DFT results

β-silicon nitride in P63/m, indium-on-silicon substitution (InSi); r²SCAN with HSE06 band edges (remark: further charges may be stable); ZPL energy for electron capture by the 0 charge state 4.72 eV; Franck–Condon shift for electron capture at charge 0 0.78 eV; mean phonon energy of the q → q − 1 electron-capture transition with q = 0 88 meV; lower-bound Huang-Rhys factor for capture of an electron by the defect with charge 0 8.8; classical barrier for electron capture by multiphonon emission at a center of charge 0 5.00 eV; luminescence band maximum for radiative capture of an electron by the defect with charge 0 3.94 eV
defect chalcopyrite zinc gallium selenide, nitrogen-on-selenium substitution (NSe); r²SCAN with HSE06 band edges (remark: further charges may be stable); ZPL energy for electron capture by the 0 charge state 1.66 eV; Franck–Condon shift for electron capture at charge 0 0.40 eV; mean phonon energy of the q → q − 1 electron-capture transition with q = 0 31 meV; lower-bound Huang-Rhys factor for capture of an electron by the defect with charge 0 13.0; classical barrier for electron capture by multiphonon emission at a center of charge 0 1.00 eV; luminescence band maximum for radiative capture of an electron by the defect with charge 0 1.27 eV
BaCuSF in P4/nmm, Pm on Cu's site; r²SCAN with HSE06 band edges (remark: further charges may be stable); ZPL for capture of a valence-band hole (initial charge state +1) 1.67 eV; relaxation energy for hole capture in charge state +1 0.40 eV; average vibrational quantum for hole capture by a center of charge +1 28 meV; HR factor S, lower limit (h⁺ capture, charge state +1) 14.3; classical energy barrier for hole capture by multiphonon emission at charge +1 1.01 eV; luminescence band maximum for radiative capture of a hole by the defect with charge +1 1.27 eV
MgAl2SiN4 in I-42m, scandium-on-magnesium substitution (ScMg); r²SCAN with HSE06 band edges (remark: further charges may be stable); ZPL for capture of a valence-band hole (initial charge state 0) 4.05 eV; relaxation energy for hole capture in charge state 0 0.73 eV; average vibrational quantum for hole capture by a center of charge 0 81 meV; HR factor S, lower limit (h⁺ capture, charge state 0) 8.9; classical energy barrier for hole capture by multiphonon emission at charge 0 3.80 eV; luminescence band maximum for radiative capture of a hole by the defect with charge 0 3.32 eV
wurtzite aluminum arsenide, vanadium-on-aluminum substitution; r²SCAN with HSE06 band edges; ZPL for capture of a valence-band hole (initial charge state -1) 1.71 eV; relaxation energy for hole capture in charge state -1 0.16 eV; average vibrational quantum for hole capture by a center of charge -1 30 meV; HR factor S, lower limit (h⁺ capture, charge state -1) 5.4; classical energy barrier for hole capture by multiphonon emission at charge -1 3.66 eV; luminescence band maximum for radiative capture of a hole by the defect with charge -1 1.54 eV
gold scandium oxide Au3ScO6 in P-1, gold interstitial (Au_i); r²SCAN with HSE06 band edges (remark: further charges may be stable); ZPL energy for electron capture by the +1 charge state 1.51 eV; Franck–Condon shift for electron capture at charge +1 0.89 eV; luminescence band maximum for radiative capture of an electron by the defect with charge +1 0.61 eV; luminescence band width at room temperature for capture of an electron by the defect with charge +1 0.52 eV
copper zinc aluminum selenide CuZn2AlSe4 in I-42m, fluorine-on-selenium substitution (FSe); r²SCAN with HSE06 band edges; ZPL for capture of a valence-band hole (initial charge state -1) 1.20 eV; relaxation energy for hole capture in charge state -1 0.44 eV; average vibrational quantum for hole capture by a center of charge -1 16 meV; HR factor S, lower limit (h⁺ capture, charge state -1) 26.9; classical energy barrier for hole capture by multiphonon emission at charge -1 0.33 eV; luminescence band maximum for radiative capture of a hole by the defect with charge -1 0.76 eV
fergusonite yttrium niobate in C2/c, oxygen vacancy (VO), 8f site at (0.25, 0.47, 0.2); r²SCAN with HSE06 band edges (remark: further charges may be stable); ZPL for capture of a valence-band hole (initial charge state +1) 3.28 eV; relaxation energy for hole capture in charge state +1 1.14 eV; average vibrational quantum for hole capture by a center of charge +1 51 meV; HR factor S, lower limit (h⁺ capture, charge state +1) 22.6; luminescence band maximum for radiative capture of a hole by the defect with charge +1 2.14 eV
2H-molybdenum disulfide, hafnium-on-molybdenum substitution (HfMo); DD-RSH-CAM; ZPL for capture of a valence-band hole (initial charge state -2) 0.80 eV; relaxation energy for hole capture in charge state -2 0.02 eV; luminescence band maximum for radiative capture of a hole by the defect with charge -2 0.78 eV; spectral width of the emission at room temperature (h⁺ capture, initial q = -2) 0.07 eV
Zn2TeSe in P3m1, Se on Zn's site, site 1b at 1/3 2/3 0.47; r²SCAN+rVV10 with HSE06 band edges (remark: further charges may be stable); ZPL for capture of a valence-band hole (initial charge state -2) 0.90 eV; relaxation energy for hole capture in charge state -2 0.16 eV; average vibrational quantum for hole capture by a center of charge -2 19 meV; HR factor S, lower limit (h⁺ capture, charge state -2) 8.8; classical energy barrier for hole capture by multiphonon emission at charge -2 0.84 eV; luminescence band maximum for radiative capture of a hole by the defect with charge -2 0.74 eV
AgAlGe2O6 in C2/c, Ag vacancy; r²SCAN with HSE06 band edges (remark: further charges may be stable); ZPL energy for electron capture by the 0 charge state 1.87 eV; Franck–Condon shift for electron capture at charge 0 0.87 eV; mean phonon energy of the q → q − 1 electron-capture transition with q = 0 67 meV; lower-bound Huang-Rhys factor for capture of an electron by the defect with charge 0 13.0; classical barrier for electron capture by multiphonon emission at a center of charge 0 0.29 eV; luminescence band maximum for radiative capture of an electron by the defect with charge 0 1.00 eV
pyrochlore La2Hf2O7 in Fd-3m, Mg on La's site; r²SCAN with HSE06 band edges; ZPL energy for electron capture by the 0 charge state 5.10 eV; Franck–Condon shift for electron capture at charge 0 1.29 eV; mean phonon energy of the q → q − 1 electron-capture transition with q = 0 46 meV; lower-bound Huang-Rhys factor for capture of an electron by the defect with charge 0 27.9; classical barrier for electron capture by multiphonon emission at a center of charge 0 2.83 eV; luminescence band maximum for radiative capture of an electron by the defect with charge 0 3.82 eV